| Compound | Symmetry | System | Functional | a-axis lattice thermal conductivity of a single 100 nm grain [W/m·K] | Lattice thermal conductivity κL of an individual 100 nm crystallite along the b axis [W/m·K] | Lattice thermal conductivity along the c axis within a single 100 nm grain [W/m·K] |
|---|---|---|---|---|---|---|
| CrAl2GaS6 | C2/c | at 300 K | r²SCAN | 2.2 | 2.3 | 3.2 |